DFT results

Ba1 Cu2 F8 [C2, No. 5]
functional: r²SCAN
E above hull: 64 meV atom⁻¹
cohesive energy: 3.86 eV per atom
ρ: 4.20 g/cm^3

lithium zirconium phosphate (LiZr<sub>2</sub>(PO<sub>4</sub>)<sub>3</sub>) [P2<sub>1</sub>/c, No. 14]
functional: r²SCAN
E above hull: 0.0 meV atom⁻¹
cohesive energy: 6.12 eV per atom
ρ: 3.19 g/cm^3
lab value: LiZr2(PO4)3 (phase not stated): density 3.14 g/cm³ (single crystal, directly measured density)

C<sub>4</sub>H<sub>17</sub>MnN<sub>3</sub>O<sub>10</sub>S [P-1, No. 2]
functional: r²SCAN+U+rVV10
E above hull: 101 meV atom⁻¹
ρ: 1.77 g/cm^3

zinc nitride fluoride (Zn<sub>2</sub>NF) [I-42d, No. 122]
functional: r²SCAN
E above hull: 29 meV atom⁻¹
cohesive energy: 3.14 eV per atom
ρ: 5.16 g/cm^3

Ra2GdCu2CoO7 [Pmmm]
functional: r²SCAN+U
E above hull: 30 meV atom⁻¹
ρ: 8.19 g/cm^3
E<sub>form</sub> (SOC): -2.078 eV per atom

Ge1 S4 Th1 [I4<sub>1</sub>/amd, No. 141]
functional: r²SCAN+rVV10
E above hull: 80 meV atom⁻¹
cohesive energy: 5.07 eV per atom
ρ: 4.68 g/cm^3
E<sub>form</sub> (SOC): -1.284 eV per atom

Bi2 K2 O5 [P1, No. 1]
functional: r²SCAN
E above hull: 44 meV atom⁻¹
cohesive energy: 3.61 eV per atom
ρ: 5.44 g/cm^3
E<sub>form</sub> (SOC): -1.246 eV per atom

Ca2 S6 Ta1 Tl3 [C2/m, No. 12]
functional: r²SCAN+rVV10
E above hull: 29 meV atom⁻¹
cohesive energy: 4.52 eV per atom
ρ: 6.06 g/cm^3
E<sub>form</sub> (SOC): -1.288 eV per atom